crystal & space group & method & result \\
\hline
PdSO3 & P21/m & r²SCAN+rVV10 & single-crystal elastic constant C44 18.3 GPa; single-crystal elastic constant C55 39.8 GPa; single-crystal elastic constant C66 7.1 GPa; single-crystal elastic constant C15 -8.3 GPa; single-crystal elastic constant C25 -0.3 GPa; single-crystal elastic constant C35 -51.5 GPa \\
Cs$_{2}$BaP$_{2}$O$_{6}$ & R$\bar{3}$m & r²SCAN & single-crystal elastic constant C11 99.3 GPa; single-crystal elastic constant C12 38.9 GPa; single-crystal elastic constant C13 43.2 GPa; single-crystal elastic constant C33 68.2 GPa; single-crystal elastic constant C44 18.7 GPa; single-crystal elastic constant C14 -10.8 GPa \\
CaYCu$_{2}$Sn$_{2}$ & P$\bar{3}$m1 & r²SCAN & single-crystal elastic constant C11 148 GPa; single-crystal elastic constant C12 37.1 GPa; single-crystal elastic constant C13 38.8 GPa; single-crystal elastic constant C33 65.6 GPa; single-crystal elastic constant C44 35.0 GPa; single-crystal elastic constant C14 6.3 GPa \\
Ni$_{2}$Ti$_{3}$V(PO$_{4}$)$_{6}$ & P1 & r²SCAN+U & single-crystal elastic constant C45 -7.0 GPa; single-crystal elastic constant C46 0.8 GPa; single-crystal elastic constant C56 5.6 GPa \\
TaV$_{2}$B$_{4}$ & Immm & r²SCAN & single-crystal elastic constant C44 227 GPa; single-crystal elastic constant C55 222 GPa; single-crystal elastic constant C66 286 GPa \\
NH$_{4}$V(HPO$_{3}$)$_{2}$ & Cmc2$_{1}$ & r²SCAN+U+rVV10 and HSE06 & single-crystal elastic constant C44 16.1 GPa; single-crystal elastic constant C55 15.1 GPa; single-crystal elastic constant C66 53.2 GPa \\
ordered Mg$_{0.75}$Cd$_{0.25}$Se & P$\bar{4}$3m & r²SCAN+rVV10 & single-crystal elastic constant C11 63.5 GPa; single-crystal elastic constant C12 45.3 GPa; single-crystal elastic constant C44 24.3 GPa \\
Sr$_{3}$Zn$_{2}$Al$_{4}$ & C2/m & r²SCAN & single-crystal elastic constant C44 38.4 GPa; single-crystal elastic constant C55 23.1 GPa; single-crystal elastic constant C66 37.6 GPa; single-crystal elastic constant C15 1.9 GPa; single-crystal elastic constant C25 -3.5 GPa; single-crystal elastic constant C35 -8.4 GPa \\
AlB2-type LuB$_{2}$ & P6/mmm & r²SCAN & single-crystal elastic constant C11 447 GPa; single-crystal elastic constant C12 48.4 GPa; single-crystal elastic constant C13 70.7 GPa; single-crystal elastic constant C33 375 GPa; single-crystal elastic constant C44 185 GPa \\
Ca$_{2}$NiP$_{2}$ & C2/m & r²SCAN & single-crystal elastic constant C11 130 GPa; single-crystal elastic constant C12 35.3 GPa; single-crystal elastic constant C13 56.4 GPa; single-crystal elastic constant C22 169 GPa; single-crystal elastic constant C23 38.7 GPa; single-crystal elastic constant C33 125 GPa \\
ZrTaB$_{4}$ & P6/mmm & r²SCAN & single-crystal elastic constant C11 600 GPa; single-crystal elastic constant C12 99.8 GPa; single-crystal elastic constant C13 163 GPa; single-crystal elastic constant C33 454 GPa; single-crystal elastic constant C44 255 GPa \\
HfTiIn2 & P4/mmm & r²SCAN & single-crystal elastic constant C11 156 GPa; single-crystal elastic constant C12 75.7 GPa; single-crystal elastic constant C13 69.0 GPa; single-crystal elastic constant C33 169 GPa; single-crystal elastic constant C44 81.3 GPa; single-crystal elastic constant C66 68.7 GPa \\